Calculated properties

PBE+D3(BJ) gives ZrBr in R-3m, No. 166 a volume of the conventional unit cell (hexagonal axes, Z = 6) of 294.8 Å³ and a volume per atom of 24.57 Å³.

PBE gives CoB in Pm-3m a volume of the conventional unit cell (Z = 1) of 15.24 Å³.

r2SCAN gives IrAl2Si in P6_3/mmc, No. 194 a volume of the conventional unit cell of 118.9 Å³ and a number of atoms in the cell of 8.

PBEsol gives beta-Ga2O3 in C2/m a volume of the conventional unit cell of 210.8 Å³ and a number of formula units Z of 4.

PBE gives AlB2-type NbB2 a volume of the conventional unit cell of 27.74 Å³ and a number of formula units Z of 1.

r2SCAN+rVV10 predicts that BaAs in Fm-3m has a volume of the conventional unit cell (8 atoms) of 299.7 Å³ and a volume per atom of 37.46 Å³.

MACE-MPA-0 (machine-learned potential) gives TiZrCu in I4mm, No. 107 a volume of the conventional unit cell (Z = 2) of 104.6 Å³ and a volume per atom of 17.43 Å³.

r2SCAN predicts that Sm2MgSe4 in Fd-3m, No. 227 has a volume of the conventional unit cell (Z = 8) of 1648 Å³ and a volume per atom of 29.42 Å³.

PBEsol gives α-TiAu a volume of the conventional unit cell (4 atoms) of 65.70 Å³.

AM05 gives Pb3SnTe4 in P4/mmm a volume of the conventional unit cell of 268.5 Å³ and a number of atoms in the cell of 8.

SevenNet-0 (machine-learned potential) gives Li2VNiS4 in C2/m a volume of the conventional unit cell (Z = 2) of 244.8 Å³ and a volume per atom of 15.30 Å³.

r2SCANh predicts that Li3Al3Se4S2 in Fdd2, No. 43 has a volume of the conventional unit cell (96 atoms) of 2102 Å³ and a volume per atom of 21.90 Å³.

PET-OMat-S (machine-learned potential) predicts that purple plague (AuAl2) has a volume of the conventional unit cell (Z = 4) of 221.5 Å³.

PET-OMAD-S (machine-learned potential) predicts that TeO3 in R-3c, No. 167 has a volume of the conventional unit cell (hexagonal axes) of 293.4 Å³ and a number of formula units Z of 6.

PBEsol gives Sc4As3Te in Cmmm, No. 65 a volume of the conventional unit cell (Z = 2) of 334.4 Å³ and a volume per atom of 20.90 Å³.

PBEsol predicts that MgZnMo2N4 in P-3m1, No. 164 has a volume of the conventional unit cell of 78.12 Å³, a number of formula units Z of 1 and a volume per atom of 9.765 Å³.

r2SCAN gives Mn2FeGaN in C2/m, No. 12 a volume of the conventional unit cell (10 atoms) of 119.6 Å³.

LDA predicts that GeNi3Si2 in P4mm, No. 99 has a volume of the conventional unit cell (6 atoms) of 73.70 Å³ and a volume per atom of 12.28 Å³.

PBEsol predicts that Bi2CrFeO6 in R3 (remark: not the ground state) has a volume of the conventional unit cell (hexagonal axes) of 358.4 Å³ and a number of atoms in the cell of 30.

PBE+D3(BJ) predicts that NbWMoS6 in Cm, No. 8 has a volume of the conventional unit cell (Z = 2) of 314.8 Å³.

r2SCAN gives Nb2V3Ir in P6_3/mmc, No. 194 a volume of the conventional unit cell of 182.4 Å³ and a number of atoms in the cell of 12.

PBEsol gives cubic PbTiO3 in Pm-3m a volume of the conventional unit cell (5 atoms) of 60.30 Å³ and a volume per atom of 12.06 Å³.

r2SCAN gives KNaTe in P4/nmm a volume of the conventional unit cell (Z = 2) of 209.7 Å³.

r2SCAN gives Sm7Hg6Si2 in Cmmm, No. 65 a volume of the conventional unit cell of 768.3 Å³ and a number of atoms in the cell of 30.

PET-MAD-S 1.6 (machine-learned potential) gives Ag2HgGeS4 in I-4 a volume of the conventional unit cell (16 atoms) of 372.2 Å³ and a volume per atom of 23.26 Å³.

r2SCAN predicts that Ta20Si13 in C2/c has a volume of the conventional unit cell of 2075 Å³ and a number of formula units Z of 4.

PBE gives Pb3ZnTe4 in R-3m, No. 166 a volume of the conventional unit cell (hexagonal axes) of 776.2 Å³ and a number of atoms in the cell of 24.

r2SCAN gives Ca6Ag2S in P2_1/c, No. 14 a volume of the conventional unit cell (18 atoms) of 567.2 Å³.

SevenNet-0 (machine-learned potential) gives NbZrTi2O8 in I-4m2, No. 119 a volume of the conventional unit cell (Z = 2) of 296.8 Å³ and a volume per atom of 12.37 Å³.

MACE-MPA-0 (machine-learned potential) gives ErZrCo2 in P4/mmm a volume of the conventional unit cell of 68.73 Å³ and a number of formula units Z of 1.

PET-OMat-S (machine-learned potential) gives In4GaPSb4 in R3m a volume of the conventional unit cell (hexagonal axes) of 1002 Å³ and a number of formula units Z of 3.

GFN1-xTB (tight binding) gives Co3NiSi4 in R3 a volume of the conventional unit cell (hexagonal axes) of 280.5 Å³ and a number of atoms in the cell of 24.